Calculated properties

We ran r2SCAN on CoZr$_{2}$As in Amm2, #38 and found that its mean atomic volume is 18 Å³ per atom.